Computed values

LaZr3N5 (C2/m), (110) surface
functional: DFT (r2SCAN)
VBM depth below vacuum: 4.37 eV

Sn2CuNi2Sc2Li (R3m)
functional: DFT (r2SCAN)
incompressibility: 110 GPa

HfAu6Zn6 (P6/mmm)
functional: DFT (r2SCAN)
elastic tensor component C11: 168 GPa
elastic tensor component C12: 80.0 GPa
elastic tensor component C13: 89.4 GPa
elastic tensor component C33: 236 GPa
elastic tensor component C44: 26.8 GPa

RhCa2 (Fm-3m)
functional: DFT (r2SCAN)
plasma energy ħω_p: 3.83 eV
square root of the mean-square Fermi velocity: 4.24 ×10⁵ m/s
ρλ: 14.9 ×10⁻¹⁶ Ω m²

Au4NiSc5 (P4/mmm)
functional: DFT (r2SCAN)
ε_2^inter(3 eV): 7.8
ε_2^inter(5 eV): 8.0

PdCo4Sc5 (P4/mmm)
functional: DFT (r2SCAN)
elastic tensor component C11: 190 GPa
elastic tensor component C12: 59.5 GPa
elastic tensor component C13: 60.2 GPa
elastic tensor component C33: 192 GPa
elastic tensor component C44: 58.0 GPa
elastic tensor component C66: 60.8 GPa

NiTi2S4 (Cm)
functional: hybrid DFT (HSE06)
calculated energy gap: 0.25 eV

PdTl2As2Se5 (C2/c)
functional: r2SCAN+rVV10
G: 9 GPa
E: 25 GPa